Computed values

Rb2K2AuBr2Cl in P2/m by r2SCAN → mean atomic volume 37.9 Å^3/atom
WZn3O5 in P-62m, #189 by r2SCAN → mean atomic volume 12.4 Å^3/atom
Zr2O in P42/mnm, #136 by LDA → mean atomic volume 15.2 Å^3/atom
WLa2N3 in Immm, #71 by r2SCAN → mean atomic volume 15.9 Å^3/atom